Computed values

crystal	symmetry	functional	remark	effective mass of electrons [m_0]
orthorhombic LuTaO4	#36	DFT-PBEsol	-	1.70
trigonal IrPCl2	#156	r2SCAN+rVV10	-	0.73
tetragonal SrCa3S4	#123	DFT-PBEsol	doubtful	0.40
orthorhombic MgAlCrS4	#74	DFT-r2SCAN	-	0.89
triclinic NaNd(SO4)2	#2	DFT-r2SCAN	-	2.40
rhombohedral Tl2Mg(CO3)2	#148	r2SCAN+rVV10	-	0.73
monoclinic Hg3AsI3	#6	r2SCAN+rVV10	-	0.09
rhombohedral Li6OCl4	#167	DFT-r2SCAN	-	0.51
triclinic C15H16O4S	#2	r2SCAN+rVV10	-	14.00
orthorhombic AgTeF5	#62	r2SCAN+rVV10	-	1.20
monoclinic Ba5Co5O13F	#9	r2SCAN+U	-	7.30
monoclinic MgGa2Te2Se2	#5	WC	-	0.15